According to WC, trigonal ZnPbSSe (space group P3m1, #156) has a unit-cell volume of 337.4 Å³, a number of formula units Z of 3 and a volume per atom of 28.12 Å³.

According to MACE-MPA-0 (machine-learned potential), tetragonal InFe₇CN (space group P4/nmm, #129) has a unit-cell volume of 224.4 Å³ and a number of atoms in the cell of 20.